First-principles data

Q: What does r2SCAN+rVV10 give for Sr3MnCrN4 (space group C2, monoclinic)?
A: The magnetic moment is 0.00 μB per formula unit.

Task: estimate the r2SCAN+rVV10 result for Y4BiO4Cl (space group Cmmm, orthorhombic).
Answer: total spin moment 0.00 μB per formula unit